{"compound": "Ba4S3I2", "space_group": "C2/m", "method": "r²SCAN+rVV10", "formation enthalpy [eV/atom]": -2.25}
{"compound": "Ba4NI4F", "space_group": "#23", "method": "HSE06 under pressure (with r²SCAN+rVV10's cells and pressures)", "volume deformation potential aV of the smallest direct HSE06 gap [eV]": 3.27}
{"compound": "C2N4Se2", "space_group": "#12", "method": "r²SCAN+D4", "formation enthalpy [eV/atom]": 0.49}
{"compound": "ordered W0.5Mo0.5S2", "space_group": "#12", "system": "nanosheet, layer count 2", "method": "MACE-MPA-0+D3(BJ) (machine-learned potential)", "cleavage energy Ecl [J/m2]": 0.51}